Calculated properties

optB86b-vdW run on Ga₂SSe (space group P321) finished: net moment = 0.00 μB/atom
r2SCAN with HSE06 band edges run on Re₂P/InAlAs₂(001) interface (remark: this method failed its lab check) finished: electron barrier = 0.24 eV, hole barrier = 1.12 eV
r2SCAN run on sodium sulfite (space group P-3) finished: rms displacement along one axis at 298 K (Na) = 0.137 Å, rms displacement along one axis at 298 K (S) = 0.100 Å, rms displacement along one axis at 298 K (O) = 0.143 Å
r2SCAN run on Bi₄O₁₁V₂ (space group P2/c) finished: energy above hull = 28 meV/atom, cohesive energy = 4.78 eV/atom, density = 7.54 g/cm³, formation energy with spin-orbit coupling = -1.741 eV/atom
MEAM (force field) run on cubic titanium carbide, under uniaxial strain of +1.5% in the [001] direction, other dimensions fixed finished: lowest optical phonon at the zone centre (negative if imaginary) = 671.6 cm⁻¹
r2SCAN run on F₆FrIr (space group C2/m) finished: electrons per atom (filled shells, Ir 5d) = 6.0, band centre from the valence band top (filled shells, Ir 5d) = -4.87 eV, electrons per atom (filled shells, F 2p) = 5.5, band centre from the valence band top (filled shells, F 2p) = -4.26 eV
r2SCAN run on SrAg2HfF8 (space group Pmmm) finished: electron mass (along b) = 0.53 m_e, electron mass (along c) = 0.61 m_e, electron mass (along a) = 0.63 m_e
r2SCAN run on Pd₂Ta (space group Immm) finished: bulk modulus = 225 GPa
r2SCAN run on Ca₂Ir₃O₈ (01-12) surface (space group R-3m), terminated by O over O and Ca finished: work function = 5.02 eV
r2SCAN run on Cu₄Si₂Zr₃ (space group P-62m), Cu 2p XPS peak, reference: copper, in space group 225 finished: binding energy from the Fermi level = 933.17 eV, binding energy shift = 0.47 eV, initial state part of the shift = 0.68 eV, screening part of the shift = -0.21 eV
r2SCAN+rVV10 run on GaAl4P5 (space group Imm2) finished: volume = 20.4 Å³/atom
r2SCAN+U+rVV10 run on Ca2NiO3Br (space group P4/nmm) finished: interband ε2 (3 eV) = 2.6, interband ε2 (5 eV) = 0.93
r2SCAN+rVV10 run on C7H7N3O3 (space group Pmn21) finished: energy of formation = -0.09 eV/atom
PBEsol run on aluminum antimonide (space group F-43m), under uniaxial strain of -3% in the [111] direction, other dimensions fixed finished: energy relative to the unstrained cell = 8.841 meV/atom, uniaxial stress, positive in tension = -3.216 GPa
HSE06 run on MgO₄Zn₃ (space group Pmn2₁), Zn 2p3/2 XPS peak finished: binding energy from the valence band top = 1016.30 eV
r2SCAN+SOC run on CaUO4 (space group R-3m), holes finished: Seebeck coefficient at 600 K (doping 1e+18 per cm³) = 860 μV/K, Seebeck coefficient at 600 K (doping 1e+19 per cm³) = 662 μV/K, Seebeck coefficient at 600 K (doping 1e+20 per cm³) = 464 μV/K, Seebeck coefficient at 600 K (doping 1e+21 per cm³) = 266 μV/K
r2SCAN run on Ga₃Mg₃Ni (space group C2/m) finished: unscreened plasma energy of free electrons = 5.69 eV, least unscreened plasma energy over polarisations = 4.38 eV, lowest plasmon = 13.60 eV, plasmonic quality −ε1/ε2 at 633 nm = 0.34, sunlight absorbed by an opaque piece = 32 %, daylight through a 10 nm film = 24 %
r2SCAN run on GaMnV (space group I4mm) (remark: metallic, and in good metals electrons carry most of the heat) finished: bulk over shear modulus = 1.35, longitudinal sound speed = 5.49 km/s, transverse sound speed = 3.35 km/s, mean sound speed = 3.70 km/s, Debye temperature = 455 K, minimum lattice thermal conductivity = 1.2 W/(m K)
r2SCAN+rVV10 with HSE06 band edges run on wurtzite magnesium telluride, V_Te (remark: further charges may be stable) finished: zero phonon line (hole capture at charge +1) = 1.77 eV, relaxation energy (hole capture at charge +1) = 1.20 eV, mean phonon energy (hole capture at charge +1) = 19 meV, lower bound on the Huang Rhys factor (hole capture at charge +1) = 63.9, classical barrier to nonradiative capture (hole capture at charge +1) = 0.07 eV
r2SCAN run on Co₂MnNi₈ (space group C2/m) finished: net moment = 1.18 μB/atom
HISS+SOC run on HfIn₄Ta (space group P4/mmm), -1% (001) biaxial strain finished: calculated band gap = 0.00 eV
r2SCAN run on S₆ScY₅ (space group C2/m) finished: interband ε2 (0.5 eV) = 9.5, interband ε2 (0.75 eV) = 3.5, interband ε2 (1 eV) = 2.2, interband ε2 (1.25 eV) = 1.8, interband ε2 (1.5 eV) = 1.6, interband ε2 (2 eV) = 1.5
r2SCAN+rVV10 run on Rb2NdYSe4 (space group P2/m) (remark: 4f levels left out) finished: energy above hull = 4 meV/atom, density = 4.79 g/cm³
HSE06 run on TmP5 (space group P21/m), electrons finished: Seebeck coefficient at 900 K (doping 1e+18 per cm³) = -342 μV/K, Seebeck coefficient at 900 K (doping 1e+19 per cm³) = -359 μV/K, Seebeck coefficient at 900 K (doping 1e+20 per cm³) = -179 μV/K
r2SCAN+U run on Cu₂F₇K₂Rb (space group I4/mmm) finished: energy above hull = 23 meV/atom, density = 3.98 g/cm³
r2SCAN+rVV10 run on F-43m BeSe(110) on Pm-3m K3AuO(110) finished: work of separation = 0.278 J/m², shortest distance across = 3.39 Å, interface dipole = 1.59 eV
HSE06 run on GaIrSc (space group P-6m2) finished: lowest optical phonon at the zone centre (negative if imaginary) = 99.70 cm⁻¹
HSE06 run on MgMo₂O₄ (space group Fd-3m) (remark: without spin-orbit coupling) finished: least vertical distance from the electrons' band to the next, near its edge, in HSE06, up to 5 eV = 0.19 eV
r2SCAN run on AgAuCa₄N₂ (space group Amm2) finished: states at the Fermi level per eV per atom of its element (Ca 3d) = 0.028, states at the Fermi level per eV per atom of its element (Ag 4d) = 0.004, states at the Fermi level per eV per atom of its element (Au 5d) = 0.005, states at the Fermi level per eV per atom of its element (N 2p) = 0.033
r2SCAN run on Co₄Ir (space group I4/m) finished: field gradient Vzz (Co) = -1.03 ×10²¹ V/m², field gradient's asymmetry (Co) = 0.74, quadrupole coupling size (Co) = 10.5 MHz, highest NQR line (Co) = 2.12 MHz
r2SCAN+U+rVV10 run on Cl₇CsTi₂ (001) surface (space group P2₁/m), terminated by Cs (out of CsCl₃) over 3 Cl (out of CsCl₃) and Ti₂Cl, from the bulk band edges finished: surface ionization energy = 4.13 eV
r2SCAN run on Pt₂W (space group Immm) finished: calculated band gap = 0.00 eV